Simulation summary

Task: estimate the r2SCAN+rVV10 result for Ga2BaSiS6 (P1).
Answer: unit cell volume (10 atoms) 226.9 Å³

Q: What does N12 give for In2Ag3Au (Amm2)?
A: The volume of the unit cell is 224.9 Å³ and the number of atoms in the cell is 12.

Q: What does hybrid DFT (HSE06) give for Gd2C (R-3m)?
A: The unit cell volume (hexagonal axes) is 215.6 Å³ and the number of formula units Z is 3.

Q: What does DFT (PBEsol) give for Al2PdCuTa2 (C2/m)?
A: The cell volume V is 176.7 Å³, the number of formula units Z is 2 and the volume per atom is 14.72 Å³.

Q: What does r2SCAN+D3(BJ) give for C12H4Cl4S4 (P21/c)?
A: The unit cell volume (Z = 2) is 702.8 Å³ and the volume per atom is 14.64 Å³.

Task: estimate the DFT-LDA result for Ga2CdRh2La3 (Amm2).
Answer: unit cell volume 357.5 Å³, number of formula units Z 2 and volume per atom 22.35 Å³

Task: estimate the PET-MAD-S 1.6 (machine-learned potential) result for Ga2AgS3I (Cm).
Answer: volume of the unit cell (14 atoms) 345.7 Å³

Q: What does DFT (PBEsol) give for Li6NBr3 (Fm-3m)?
A: The unit cell volume is 700.1 Å³ and the number of formula units Z is 4.

Q: What does DFT (r2SCAN) give for LiCNS (P63mc)?
A: The unit cell volume is 161.1 Å³ and the number of atoms in the cell is 8.

Task: estimate the r2SCAN+D4 result for CaMgS2 (P4/mmm).
Answer: volume of the unit cell (Z = 1) 81.50 Å³

Task: estimate the PET-MAD-S 1.6 (machine-learned potential) result for InAgRb2I4 (P2/m).
Answer: unit cell volume 335.1 Å³, number of atoms in the cell 8 and volume per atom 41.89 Å³

Q: What does DFT (PBEsol) give for WVCr2N4 (P3m1)?
A: The volume of the conventional unit cell is 81.18 Å³ and the number of atoms in the cell is 8.

Q: What does DFT (r2SCAN) give for Al11NaO17 (R3m)?
A: The unit cell volume (hexagonal axes) is 918.7 Å³ and the number of atoms in the cell is 87.

Task: estimate the r2SCAN+rVV10 result for CoWZrSi2 (I-4m2).
Answer: unit cell volume (Z = 2) 151.3 Å³

Task: estimate the DFT (r2SCAN) result for V2NbC2 (R-3m).
Answer: cell volume (hexagonal axes, 15 atoms) 166.9 Å³

Q: What does PET-MAD-S 1.6 (machine-learned potential) give for GaY4N5 (R-3m)?
A: The volume of the unit cell (hexagonal axes) is 407.6 Å³ and the number of formula units Z is 3.

Q: What does r2SCAN+rVV10 give for NaLiAl3SbTe4 (Imm2)?
A: The unit cell volume (Z = 2) is 622.4 Å³.

Q: What does rev-vdW-DF2 give for NaSb (P21/c)?
A: The unit-cell volume (Z = 8) is 473.9 Å³.

Task: estimate the GFN1-xTB (tight binding) result for TaTi4C2N3 (R3m).
Answer: unit cell volume (hexagonal axes, Z = 3) 269.2 Å³

Task: estimate the MACE-MPA-0 (machine-learned potential) result for YSc2N3 (P-3m1).
Answer: unit-cell volume 75.75 Å³, number of atoms in the cell 6 and volume per atom 12.63 Å³

Q: What does DFT (PBEsol) give for Ti2BiLiO6 (P4mm)?
A: The unit cell volume is 124.5 Å³ and the number of atoms in the cell is 10.

Q: What does r2SCAN+rVV10 give for Hg2Te (P-4m2)?
A: The unit cell volume is 465.9 Å³ and the number of atoms in the cell is 15.

Task: estimate the PBE+D3(BJ) result for 3R-NbS2 (R3m).
Answer: conventional cell volume (hexagonal axes) 166.0 Å³ and number of atoms in the cell 9

Q: What does EAM (force field) give for Fe3Co4Pd (Pm)?
A: The cell volume V (8 atoms) is 93.60 Å³.

Q: What does optB88-vdW give for AlCuY2 (P4/mmm)?
A: The unit-cell volume (Z = 1) is 88.29 Å³ and the volume per atom is 22.07 Å³.

Task: estimate the hybrid DFT (HSE06) result for BaHN (I4mm).
Answer: unit cell volume 103.7 Å³ and number of formula units Z 2

Task: estimate the PET-MAD-S 1.6 (machine-learned potential) result for Ru3Ta2Zr (P4/mmm).
Answer: volume of the unit cell 98.98 Å³, number of formula units Z 1 and volume per atom 16.50 Å³

Task: estimate the DFT (PBEsol) result for Au3K2Cs (P4/mmm).
Answer: unit-cell volume (Z = 1) 186.7 Å³

Task: estimate the DFT (r2SCAN) result for tetragonal SmOF (P4/nmm).
Answer: volume of the conventional unit cell (6 atoms) 86.52 Å³

Task: estimate the MACE-MPA-0+D3(BJ) (machine-learned potential) result for HfZrN2Cl2 (R3m).
Answer: cell volume (hexagonal axes) 311.7 Å³ and number of formula units Z 3

Q: What does DFT (PBE) give for Mn2LiSe4 (Fd-3m)?
A: The unit cell volume (Z = 8) is 1183 Å³.

Q: What does PET-MAD-S 1.6 (machine-learned potential) give for CuAu-type InCuS2?
A: The cell volume V is 84.81 Å³ and the number of formula units Z is 1.